r²SCAN gives Pd$_{2}$YZn in Pmmn, No. 59 an E above hull of 55 meV/atom, a cohesive energy (E$_{coh}$) of 4.21 eV per atom, a density of states at the Fermi level of 0.37 per eV per atom, a band-structure Sommerfeld coefficient γ$_{band}$ of 3.44 mJ/(mol K²) and a crystallographic density D$_{x}$ of 8.50 g/cm³.
r²SCAN predicts that TiZr$_{5}$ in P-62m, No. 189 has an E above hull of 37 meV/atom, a cohesive energy (E$_{coh}$) of 5.49 eV per atom, a density of states at the Fermi level of 0.61 per eV per atom, a band-structure Sommerfeld coefficient γ$_{band}$ of 8.58 mJ/(mol K²) and a crystallographic density D$_{x}$ of 6.21 g/cm³.
r2SCAN+rVV10 gives CuTe$_{2}$ in Pnnm, No. 58 an E above hull of 24 meV/atom, a cohesive energy (E$_{coh}$) of 3.07 eV per atom, a density of states at the Fermi level of 0.50 per eV per atom, a band-structure Sommerfeld coefficient γ$_{band}$ of 3.54 mJ/(mol K²), a crystallographic density D$_{x}$ of 7.18 g/cm³ and an E$_{form}$ (SOC) of -0.021 eV per atom.
r2SCAN+rVV10 gives Y2MgBi in P4/mmm an E above hull of 80 meV/atom, a cohesive energy (E$_{coh}$) of 3.81 eV per atom, a density of states at the Fermi level of 0.15 per eV per atom, a band-structure Sommerfeld coefficient γ$_{band}$ of 1.48 mJ/(mol K²), a crystallographic density D$_{x}$ of 6.22 g/cm³ and an E$_{form}$ (SOC) of -0.528 eV per atom.
r²SCAN predicts that Hf$_{3}$NZn in C2/m, No. 12 has an E above hull of 75 meV/atom, a cohesive energy (E$_{coh}$) of 5.97 eV per atom, a density of states at the Fermi level of 0.30 per eV per atom, a band-structure Sommerfeld coefficient γ$_{band}$ of 3.50 mJ/(mol K²), a crystallographic density D$_{x}$ of 12.4 g/cm³ and an E$_{form}$ (SOC) of -0.905 eV per atom.
r²SCAN predicts that MgNi$_{2}$ in Fd-3m, No. 227 has an E above hull of 5 meV/atom, a cohesive energy (E$_{coh}$) of 3.83 eV per atom, a density of states at the Fermi level of 0.80 per eV per atom, a band-structure Sommerfeld coefficient γ$_{band}$ of 5.67 mJ/(mol K²) and a crystallographic density D$_{x}$ of 6.14 g/cm³.
r²SCAN gives Si$_{2}$Y$_{3}$ in P4/mbm, No. 127 an E above hull of 29 meV/atom, a cohesive energy (E$_{coh}$) of 5.12 eV per atom, a density of states at the Fermi level of 0.50 per eV per atom, a band-structure Sommerfeld coefficient γ$_{band}$ of 5.85 mJ/(mol K²) and a crystallographic density D$_{x}$ of 4.49 g/cm³.
r²SCAN predicts that Ti8AlGe2 in C2/m has an E above hull of 77 meV/atom, a cohesive energy (E$_{coh}$) of 4.84 eV per atom, a density of states at the Fermi level of 0.59 per eV per atom, a band-structure Sommerfeld coefficient γ$_{band}$ of 15.3 mJ/(mol K²) and a crystallographic density D$_{x}$ of 5.05 g/cm³.
r²SCAN predicts that B$_{4}$Co$_{11}$Gd$_{3}$ in P6/mmm, No. 191 has an E above hull of 35 meV/atom, a cohesive energy (E$_{coh}$) of 5.20 eV per atom, a density of states at the Fermi level of 0.60 per eV per atom, a band-structure Sommerfeld coefficient γ$_{band}$ of 25.6 mJ/(mol K²) and a crystallographic density D$_{x}$ of 9.01 g/cm³.
r²SCAN gives FeRu4Ir7 in P-1 an E above hull of 36 meV/atom, a cohesive energy (E$_{coh}$) of 6.68 eV per atom, a density of states at the Fermi level of 0.94 per eV per atom, a band-structure Sommerfeld coefficient γ$_{band}$ of 26.6 mJ/(mol K²), a crystallographic density D$_{x}$ of 18.07 g/cm³ and an E$_{form}$ (SOC) of -0.045 eV per atom.
r²SCAN gives InMg in I4$_{1}$/amd, No. 141 an E above hull of 21 meV/atom, a cohesive energy (E$_{coh}$) of 2.17 eV per atom, a density of states at the Fermi level of 0.38 per eV per atom, a band-structure Sommerfeld coefficient γ$_{band}$ of 1.78 mJ/(mol K²) and a crystallographic density D$_{x}$ of 5.02 g/cm³.
r²SCAN predicts that Cd$_{2}$Na$_{3}$O$_{6}$Zr in C2/m, No. 12 has an E above hull of 61 meV/atom, a cohesive energy (E$_{coh}$) of 4.30 eV per atom, a density of states at the Fermi level of 0.30 per eV per atom, a band-structure Sommerfeld coefficient γ$_{band}$ of 8.5 mJ/(mol K²) and a crystallographic density D$_{x}$ of 5.22 g/cm³.
r²SCAN predicts that Au$_{2}$CuMg$_{8}$ in Immm, No. 71 has an E above hull of 64 meV/atom, a cohesive energy (E$_{coh}$) of 2.50 eV per atom, a density of states at the Fermi level of 0.32 per eV per atom, a band-structure Sommerfeld coefficient γ$_{band}$ of 8.1 mJ/(mol K²), a crystallographic density D$_{x}$ of 5.15 g/cm³ and an E$_{form}$ (SOC) of -0.291 eV per atom.
r²SCAN gives La$_{5}$Sn$_{13}$ in Immm, No. 71 an E above hull of 13 meV/atom, a cohesive energy (E$_{coh}$) of 4.06 eV per atom, a density of states at the Fermi level of 0.38 per eV per atom, a band-structure Sommerfeld coefficient γ$_{band}$ of 16.0 mJ/(mol K²), a crystallographic density D$_{x}$ of 7.04 g/cm³ and an E$_{form}$ (SOC) of -0.613 eV per atom.
r²SCAN predicts that ErGa$_{2}$ in P6/mmm, No. 191 has an E above hull of 0.0 meV/atom, a density of states at the Fermi level of 0.34 per eV per atom, a band-structure Sommerfeld coefficient γ$_{band}$ of 2.43 mJ/(mol K²) and a crystallographic density D$_{x}$ of 8.42 g/cm³.
r²SCAN predicts that CaCu$_{6}$Ni$_{6}$ in Immm, No. 71 has an E above hull of 48 meV/atom, a cohesive energy (E$_{coh}$) of 4.11 eV per atom, a density of states at the Fermi level of 0.63 per eV per atom, a band-structure Sommerfeld coefficient γ$_{band}$ of 19.2 mJ/(mol K²) and a crystallographic density D$_{x}$ of 8.06 g/cm³.
r²SCAN predicts that Ag$_{6}$Al$_{5}$Zn in C2/m, No. 12 has an E above hull of 34 meV/atom, a cohesive energy (E$_{coh}$) of 3.07 eV per atom, a density of states at the Fermi level of 0.32 per eV per atom, a band-structure Sommerfeld coefficient γ$_{band}$ of 9.1 mJ/(mol K²) and a crystallographic density D$_{x}$ of 7.21 g/cm³.
In experiments on Fe7Si (phase not stated), the density is 7.49 g/cm³ (initial density of shock-wave samples). r²SCAN predicts that Fe$_{7}$Si in I4/mmm, No. 139 has an E above hull of 4 meV/atom, a cohesive energy (E$_{coh}$) of 4.79 eV per atom, a density of states at the Fermi level of 0.53 per eV per atom, a band-structure Sommerfeld coefficient γ$_{band}$ of 10.08 mJ/(mol K²) and a crystallographic density D$_{x}$ of 7.55 g/cm³.
r2SCAN+rVV10 predicts that Au$_{3}$Sb$_{2}$Sr in P-1, No. 2 has an E above hull of 58 meV/atom, a cohesive energy (E$_{coh}$) of 3.62 eV per atom, a density of states at the Fermi level of 0.16 per eV per atom, a band-structure Sommerfeld coefficient γ$_{band}$ of 2.28 mJ/(mol K²), a crystallographic density D$_{x}$ of 10.6 g/cm³ and an E$_{form}$ (SOC) of -0.452 eV per atom.
r²SCAN predicts that Mo$_{5}$ScW$_{6}$ in Immm, No. 71 has an E above hull of 67 meV/atom, a cohesive energy (E$_{coh}$) of 6.61 eV per atom, a density of states at the Fermi level of 0.50 per eV per atom, a band-structure Sommerfeld coefficient γ$_{band}$ of 14.3 mJ/(mol K²), a crystallographic density D$_{x}$ of 14.08 g/cm³ and an E$_{form}$ (SOC) of 0.070 eV per atom.
r²SCAN predicts that Ge$_{2}$LaMgMn in I-4m2, No. 119 has an E above hull of 18 meV/atom, a cohesive energy (E$_{coh}$) of 3.96 eV per atom, a density of states at the Fermi level of 0.29 per eV per atom, a band-structure Sommerfeld coefficient γ$_{band}$ of 3.40 mJ/(mol K²) and a crystallographic density D$_{x}$ of 5.77 g/cm³.
r2SCAN+rVV10 predicts that Ra4RhI4 in C2/m has an E above hull of 39 meV/atom, a cohesive energy (E$_{coh}$) of 3.41 eV per atom, a density of states at the Fermi level of 0.27 per eV per atom, a band-structure Sommerfeld coefficient γ$_{band}$ of 5.76 mJ/(mol K²), a crystallographic density D$_{x}$ of 5.89 g/cm³ and an E$_{form}$ (SOC) of -1.362 eV per atom.
r²SCAN gives AlCr$_{4}$Nb$_{5}$ in P4/mmm, No. 123 an E above hull of 192 meV/atom, a cohesive energy (E$_{coh}$) of 4.88 eV per atom, a density of states at the Fermi level of 0.59 per eV per atom, a band-structure Sommerfeld coefficient γ$_{band}$ of 14.0 mJ/(mol K²) and a crystallographic density D$_{x}$ of 7.61 g/cm³.
r²SCAN gives Li3NdBi2 in P-3m1 (remark: 4f levels left out) an E above hull of 0.0 meV/atom, a density of states at the Fermi level of 0.03 per eV per atom, a band-structure Sommerfeld coefficient γ$_{band}$ of 0.36 mJ/(mol K²), a crystallographic density D$_{x}$ of 6.80 g/cm³ and an E$_{form}$ (SOC) of -0.821 eV per atom.